Calculated properties

crystal & space group & theory & result \\
\hline
MnCr$_2$V$_3$(PO$_4$)$_6$ & #1 & r²SCAN+U & maximum sphere-projected spin moment 4.07 μB \\
Sr$_3$Mn$_4$Ge$_4$ & #217 & r2SCAN & maximum sphere-projected spin moment 3.71 μB; ΔE (lowest non-altermagnetic order minus lowest altermagnetic order) -58 meV per magnetic atom \\
MgMn2O4 & I41/amd & r²SCAN+U & maximum sphere-projected spin moment 3.33 μB; avg. spin splitting (VBM − 1 eV to VBM) 0.078 eV; splitting between spin-up and spin-down bands averaged over the bottom 1 eV of empty states 0.008 eV \\
Cu2Al6O5(BO3)4 & Cm & r²SCAN+U & maximum sphere-projected spin moment 0.72 μB \\